Computed values

C₁₈H₁₅NO₃ [P1̄, No. 2]
functional: r2SCAN+rVV10
average QTAIM atomic volume of C: 8.8 Å³
average QTAIM atomic volume of H: 6.7 Å³
average QTAIM atomic volume of O: 16.6 Å³
average QTAIM atomic volume of N: 17.4 Å³

C₈H₁₀O₃ [P2₁, No. 4]
functional: r2SCAN+rVV10
average QTAIM atomic volume of C: 9.3 Å³
average QTAIM atomic volume of H: 5.3 Å³
average QTAIM atomic volume of O: 16.6 Å³

Co10GaB3 [Fm-3m]
functional: r2SCAN
average QTAIM atomic volume of Co: 10.5 Å³
average QTAIM atomic volume of Ga: 11.7 Å³
average QTAIM atomic volume of B: 7.4 Å³

Au₃Zn₄ [Immm, No. 71]
functional: r2SCAN
average QTAIM atomic volume of Au: 20.3 Å³
average QTAIM atomic volume of Zn: 11.9 Å³

Ho₅Ga₃ [P4/ncc, No. 130]
functional: r2SCAN
average QTAIM atomic volume of Ho: 20.9 Å³
average QTAIM atomic volume of Ga: 31.7 Å³

Hf2SnC MAX phase [P63/mmc]
functional: r2SCAN
average QTAIM atomic volume of Hf: 13.8 Å³
average QTAIM atomic volume of Sn: 27.4 Å³
average QTAIM atomic volume of C: 14.3 Å³

Ba₂IrO₆ [P6₃mc, No. 186]
functional: r2SCAN
average QTAIM atomic volume of Ba: 21.9 Å³
average QTAIM atomic volume of Ir: 9.4 Å³
average QTAIM atomic volume of O: 13.1 Å³

Ba₅Al₂As₆ [Pbam, No. 55]
functional: r2SCAN+rVV10
average QTAIM atomic volume of Ba: 27.8 Å³
average QTAIM atomic volume of Al: 10.7 Å³
average QTAIM atomic volume of As: 39.7 Å³